Simulation summary

Ag$_{3}$Ba$_{2}$Bi$_{4}$Sc in No. 115 by r2SCAN+rVV10 => plasma frequency 3.50 eV, root mean square (RMS) electron velocity on the Fermi surface 5.68 ×10⁵ m/s, bulk resistivity × electron mean free path 31.5 ×10⁻¹⁶ Ω m², ω$_{p}$,min 0.92 eV, maximum Drude plasma frequency 4.24 eV, ρ × λ (best axis) 22.6 ×10⁻¹⁶ Ω m²